| formula | symmetry | method | result |
|---|---|---|---|
| Sc3ZnIn2 | P4/mmm | r2SCAN meta-GGA | ρλ figure of merit along the worst transport axis 86.3 ×10⁻¹⁶ Ω m² |
| Ag2ZnBi | P4/mmm | r2SCAN meta-GGA | ρλ figure of merit along the worst transport axis 12.6 ×10⁻¹⁶ Ω m² |
| MgTi2Pd9 | P4/mmm | r2SCAN meta-GGA | ρλ figure of merit along the worst transport axis 27.7 ×10⁻¹⁶ Ω m² |
| La2CuAg3 | Fmmm | r2SCAN meta-GGA | ρλ figure of merit along the worst transport axis 20.7 ×10⁻¹⁶ Ω m² |
| Pd4Zn2GaSn | P4/mmm | r2SCAN meta-GGA | ρλ figure of merit along the worst transport axis 9.53 ×10⁻¹⁶ Ω m² |
| ScMnGa | P6_3/mmc | r2SCAN meta-GGA | ρλ figure of merit along the worst transport axis 30.8 ×10⁻¹⁶ Ω m² |
| LaYZn2Ge2 | P6_3/mmc | r2SCAN meta-GGA | ρλ figure of merit along the worst transport axis 69.4 ×10⁻¹⁶ Ω m² |
| Co2MnS4 | Imma | r2SCAN meta-GGA | ρλ figure of merit along the worst transport axis 45.8 ×10⁻¹⁶ Ω m²; spin polarization of the current 100 % |